DFT results

CuPd2Sn (Pmmn, orthorhombic) / r2SCAN meta-GGA / ω_p 6.91 eV / v_F,rms 8.40 ×10⁵ m/s / ρλ 9.58 ×10⁻¹⁶ Ω m² / smallest intraband plasma frequency 5.43 eV / maximum plasma frequency 7.74 eV / figure of merit ρλ along the optimal transport axis 7.92 ×10⁻¹⁶ Ω m²
CaO2 (Pa-3, cubic) / r2SCAN meta-GGA (remark: without LO-TO splitting) / ω_max(Γ) 893 cm⁻¹
Cs2I4Zn (Pnma, orthorhombic) / r²SCAN+rVV10 / electron effective mass 0.68 m_e
Fr2Po4RbTa (I-42m, tetragonal) / r²SCAN+rVV10 / minimum Ta–Po interatomic distance 2.71 Å / minimum Rb–Po interatomic distance 3.61 Å / minimum Fr–Po interatomic distance 3.84 Å
As2MgO6 (P-31m, trigonal) / DFT (PBEsol) (remark: doubtful) / hole eff. mass (directional harmonic avg.) 3.228 m_e
Ba2ClP (R-3m, rhombohedral) / r²SCAN and r²SCAN+rVV10 / static k value 13.9
CCrSi2WY2 (Cm, monoclinic) / r2SCAN meta-GGA / theoretical band gap in the presence of spin-orbit coupling 0.00 eV
Heusler MgNi2Sb / HSE06 hybrid DFT (remark: doubtful: it includes the strain energy of another functional's geometry) / ΔH_f -0.35 eV per atom
LaMg3Pt (P21/m, monoclinic) / r2SCAN meta-GGA / density of states at the Fermi energy 0.46 per eV per atom
CoMoTi2 (Fm-3m, cubic) / r²SCAN+SOC / Ti orbital moment for magnetization along the a axis -0.002 μ_B / Mo orbital moment for magnetization along the a axis 0.003 μ_B / Co orbital moment for magnetization along the a axis 0.016 μ_B
MgSiZr (P-6m2, hexagonal), on the lattice of ZrZnSi / DFT (PBEsol) / mean density of states in a window of roughly ±0.2 eV centred on E_F 0.173 states/eV per atom / ⟨v_F⟩ 4.383 10⁵ m/s / Drude plasma energy ħω_p averaged over directions 2.326 eV / unscreened plasma energy in the basal plane 2.324 eV / Drude plasma energy ħω_p along the c axis 2.332 eV / direction-averaged ρλ 42.53 10⁻¹⁶ Ω m²
P-3m1 Pr2O3(0001) on P42/mnm TiO2(110) / r²SCAN+rVV10 / work of separation (WoS) 1.71 J/m^2 / shortest interatomic distance across the interface 1.77 Å / interface dipole potential -0.851 eV
CaPdRhSn2 (P4/nmm, tetragonal) / r2SCAN meta-GGA / 5p-projected electron count per Sn site in the occupied bands 2.9 / E_F-referenced center of mass of the occupied Sn 5p partial DOS -3.06 eV
AgCl6InLi2 (R3, rhombohedral), substitutional tin impurity at the indium site (Sn_In), 1 in 4 / r²SCAN+rVV10 / total spin magnetic moment of the cell 1 μ_B / maximum spin magnetic moment on a single atom 0.283 μ_B
PuBr3-type DyCl3(001)/hexagonal SrIn2P2(0001) heterojunction / r²SCAN+rVV10 with HSE06 band edges (remark: 4f levels left out) / valence band step from the substrate to the film -3.57 eV / conduction band step from the substrate to the film 0.21 eV
wurtz-stannite AgCd2GaS4 / r2SCAN meta-GGA / effective LO phonon energy ħω_LO 35 meV